- P-3m1 TiSe2(0001) on Pm-3m NbIr3(111): r2SCAN+rVV10 work of separation 1.66 J/m², shortest distance across 2.45 Å, contact potential 0.226 eV
- CdPSe3 on In2Se3-tet: r2SCAN+rVV10 with HSE06 band edges (remark: this method failed a lab check: barrier for holes) hole barrier from the lower sheet into the upper 0.733 eV